First-principles data

Task: estimate the r2SCAN+rVV10 result for InRbSe4Y2 (R-3m).
Answer: formation energy from the elements -1.77 eV per atom

Q: What does r2SCAN+rVV10 give for SiSe (Pnma)?
A: The formation energy from the elements is -0.15 eV per atom.

Task: estimate the optPBE-vdW result for Ag3S2SbSe2 (C2).
Answer: formation energy from the elements -0.14 eV per atom

Q: What does r2SCAN+rVV10 give for PaS6Tl5 (C2/m)?
A: The formation energy from the elements is -0.78 eV per atom.

Task: estimate the DFT (PBEsol) result for strontium sulphate (I4_1/amd).
Answer: formation energy from the elements -2.33 eV per atom
As measured, SrSO4 (celestite, Pnma) has a formation enthalpy of -345.3 kcal/mol (298 K).

Task: estimate the PET-MAD (a learned potential that was trained on r2SCAN), at its own relaxed structure and not DFT's result for zincblende aluminum monophosphide (F-43m).
Answer: formation energy from the elements -0.74 eV per atom
Experimentally, it has a formation enthalpy of -164.4 kJ/mol, or -0.8519 eV/atom (cubic, 298 K).

Task: estimate the DFT (PBE) result for alpha-potassium hydrogen fluoride (I4/mcm).
Answer: formation energy from the elements -2.28 eV per atom
As measured, it has a formation enthalpy of -219.98 kcal/mol, or -2.3848 eV/atom (298 K).

Task: estimate the DFT (r2SCAN) result for Y12Ni6Sn (Im-3).
Answer: formation energy from the elements -0.38 eV per atom

Q: What does r2SCAN+rVV10 give for Pd2S3 (Pmmn)?
A: The formation energy from the elements is -0.31 eV per atom.

Task: estimate the DFT (r2SCAN) result for AsPd5Pt (P4/mmm).
Answer: formation energy from the elements -0.22 eV per atom

Q: What does SevenNet-0 (machine-learned potential) give for Al2Ca3GaO14Si2Ta (C2)?
A: The formation energy from the elements is -2.95 eV per atom.

Q: What does r2SCAN+U give for Mg5MnO6 (C2/m)?
A: The formation energy from the elements is -2.85 eV per atom.

Task: estimate the DFT (PBEsol) result for BaF10Ga2Sr (Imm2).
Answer: formation energy from the elements -3.10 eV per atom

Q: What does DFT (r2SCAN) give for O6RhRuSr2 (R-3)?
A: The formation energy from the elements is -1.98 eV per atom.

Task: estimate the DFT (LDA) result for C5H5ClIN (P21/m) (remark: doubtful: it includes the strain energy of another functional's geometry).
Answer: formation energy from the elements -0.18 eV per atom

Task: estimate the DFT (r2SCAN) result for Al4V5 (I4/mmm).
Answer: formation energy from the elements -0.21 eV per atom